Simulation summary

compound  space group  system  functional  tensile surface stress averaged over directions [N/m]
Ba10Cu5O17  P-1  (001) surface, ending in half a plane of Cu over O and BaO  DFT (r2SCAN)  0.2
Cr₂ScAgO₈  I4̄m2  (100) facet, O-terminated, with O and AgScCr₂O₄ beneath  DFT (r2SCAN)  0.3